First-principles data

Q: What does DFT-r2SCAN give for AlHf4C2 in Cmcm?
A: The energy above hull is 69 meV/atom, the cohesive energy is 7.06 eV/atom, the states at Fermi level is 0.39 per eV per atom, the unenhanced Sommerfeld coefficient is 6.44 mJ/(mol K²), the density is 11.38 g/cm³ and the formation energy with spin-orbit coupling is -0.743 eV/atom.

Task: estimate the DFT-r2SCAN result for NbCo2B4 in Immm.
Answer: energy above hull 10 meV/atom, cohesive energy 6.29 eV/atom, states at Fermi level 0.24 per eV per atom, unenhanced Sommerfeld coefficient 3.99 mJ/(mol K²) and density 7.19 g/cm³

Task: estimate the DFT-r2SCAN result for Pt2RuY3 in P4/mmm.
Answer: energy above hull 30 meV/atom, cohesive energy 5.99 eV/atom, states at Fermi level 0.41 per eV per atom, unenhanced Sommerfeld coefficient 5.76 mJ/(mol K²), density 10.21 g/cm³ and formation energy with spin-orbit coupling -0.960 eV/atom

Q: What does r²SCAN+U+rVV10 give for PuCuRbBr6 in C2/c?
A: The energy above hull is 67 meV/atom, the states at Fermi level is 0.57 per eV per atom, the unenhanced Sommerfeld coefficient is 12.06 mJ/(mol K²), the density is 4.61 g/cm³ and the formation energy with spin-orbit coupling is -1.414 eV/atom.

Q: What does DFT-r2SCAN give for Rh5Ta2Hf in Pbam?
A: The energy above hull is 85 meV/atom, the cohesive energy is 6.83 eV/atom, the states at Fermi level is 0.76 per eV per atom, the unenhanced Sommerfeld coefficient is 14.24 mJ/(mol K²), the density is 14.07 g/cm³ and the formation energy with spin-orbit coupling is -0.653 eV/atom.

Task: estimate the DFT-r2SCAN result for CrFe4Pd in F-43m.
Answer: energy above hull 87 meV/atom, cohesive energy 4.34 eV/atom, states at Fermi level 0.53 per eV per atom, unenhanced Sommerfeld coefficient 7.56 mJ/(mol K²) and density 8.13 g/cm³

Q: What does DFT-r2SCAN give for PtRh4Sr2B4 in Fmmm?
A: The energy above hull is 0.0 meV/atom, the cohesive energy is 5.75 eV/atom, the states at Fermi level is 0.09 per eV per atom, the unenhanced Sommerfeld coefficient is 2.4 mJ/(mol K²), the density is 8.66 g/cm³ and the formation energy with spin-orbit coupling is -0.669 eV/atom.

Q: What does r²SCAN+U give for PaCrAsO6 in P-31c?
A: The energy above hull is 339 meV/atom, the states at Fermi level is 0.08 per eV per atom, the unenhanced Sommerfeld coefficient is 1.71 mJ/(mol K²), the density is 7.24 g/cm³ and the formation energy with spin-orbit coupling is -2.344 eV/atom.

Q: What does DFT-r2SCAN give for Mo2Ti4C3Sb3 in C2/c?
A: The energy above hull is 57 meV/atom, the cohesive energy is 5.58 eV/atom, the states at Fermi level is 0.45 per eV per atom, the unenhanced Sommerfeld coefficient is 12.7 mJ/(mol K²), the density is 7.31 g/cm³ and the formation energy with spin-orbit coupling is -0.539 eV/atom.

Task: estimate the DFT-r2SCAN result for PdNiTe in Pnma.
Answer: energy above hull 28 meV/atom, cohesive energy 3.91 eV/atom, states at Fermi level 0.48 per eV per atom, unenhanced Sommerfeld coefficient 3.42 mJ/(mol K²), density 9.75 g/cm³ and formation energy with spin-orbit coupling -0.226 eV/atom

Task: estimate the DFT-r2SCAN result for Zn2PdMg3 in P4/mmm.
Answer: energy above hull 54 meV/atom, cohesive energy 2.34 eV/atom, states at Fermi level 0.26 per eV per atom, unenhanced Sommerfeld coefficient 3.66 mJ/(mol K²) and density 5.13 g/cm³

Task: estimate the DFT-r2SCAN result for Ga2Co in Cmcm.
Answer: energy above hull 68 meV/atom, cohesive energy 3.60 eV/atom, states at Fermi level 0.27 per eV per atom, unenhanced Sommerfeld coefficient 1.92 mJ/(mol K²) and density 8.12 g/cm³

Task: estimate the DFT-r2SCAN result for Ta3InS6 in P63/mcm.
Answer: energy above hull 0.0 meV/atom, cohesive energy 5.55 eV/atom, states at Fermi level 0.42 per eV per atom, unenhanced Sommerfeld coefficient 10.0 mJ/(mol K²), density 6.15 g/cm³ and formation energy with spin-orbit coupling -1.145 eV/atom

Task: estimate the DFT-r2SCAN result for GaAuCuMn in F-43m.
Answer: energy above hull 77 meV/atom, cohesive energy 3.51 eV/atom, states at Fermi level 0.33 per eV per atom, unenhanced Sommerfeld coefficient 3.16 mJ/(mol K²), density 10.82 g/cm³ and formation energy with spin-orbit coupling -0.176 eV/atom

Q: What does DFT-r2SCAN give for NiTi3Si3 in C2/m?
A: The energy above hull is 28 meV/atom, the cohesive energy is 5.47 eV/atom, the states at Fermi level is 0.58 per eV per atom, the unenhanced Sommerfeld coefficient is 9.52 mJ/(mol K²) and the density is 4.81 g/cm³.

Q: What does DFT-r2SCAN give for InBa6Ge2 in Immm?
A: The energy above hull is 63 meV/atom, the cohesive energy is 3.00 eV/atom, the states at Fermi level is 0.74 per eV per atom, the unenhanced Sommerfeld coefficient is 15.66 mJ/(mol K²) and the density is 4.63 g/cm³.